{"compound": "scandium zinc germanide ScZn₂Ge", "space_group": "P4/mmm, No. 123", "method": "r2SCAN+rVV10", "unit cell volume (Z = 1) [Å³]": 64.56, "volume per atom [Å³]": 16.14}
{"compound": "SnSTe", "space_group": "P2/m, No. 10", "method": "rVV10", "unit cell volume (6 atoms) [Å³]": 171.3}
{"compound": "cubic CsPbBr₃", "space_group": "Pm-3m, No. 221", "method": "SevenNet-0 (machine-learned potential)", "unit cell volume (5 atoms) [Å³]": 216.9}
{"compound": "CsGeBiI₆", "space_group": "P-31m, No. 162", "method": "DFT-r2SCAN", "unit cell volume (18 atoms) [Å³]": 866.8}
{"compound": "cobalt tin fluoride CoSnF₆", "space_group": "R-3, No. 148", "method": "DFT-r2SCAN", "unit cell volume (hexagonal axes, Z = 3) [Å³]": 320.0}
{"compound": "1T-ZrS2", "space_group": "P-3m1", "method": "revPBE", "remark": "it relaxed far from the starting structure", "unit cell volume (3 atoms) [Å³]": 100.9}
{"compound": "MgHgTeSe", "space_group": "Cm, No. 8", "method": "DFT-PBEsol", "unit cell volume [Å³]": 486.3, "number of formula units Z": 4}
{"compound": "lanthanum tungsten arsenide LaW₂As₅", "space_group": "P-1, No. 2", "method": "r2SCAN+rVV10", "unit cell volume (Z = 2) [Å³]": 336.6}
{"compound": "tantalum tungsten nitride TaWN₂", "space_group": "Imm2, No. 44", "method": "DFT-PBE", "unit cell volume [Å³]": 85.15, "number of atoms in the cell": 8}
{"compound": "BaMg2Ga2N4", "space_group": "P4/m", "method": "DFT-r2SCAN", "unit cell volume (18 atoms) [Å³]": 240.5}
{"compound": "Sc4NO3", "space_group": "Pm-3m", "method": "HSE12s+SOC", "unit cell volume (8 atoms) [Å³]": 86.86, "volume per atom [Å³]": 10.86}
{"compound": "lead titanium oxide PbTiO₃", "space_group": "P4mm, No. 99", "method": "DFT (LDA)", "unit cell volume [Å³]": 60.23, "number of atoms in the cell": 5, "volume per atom [Å³]": 12.05}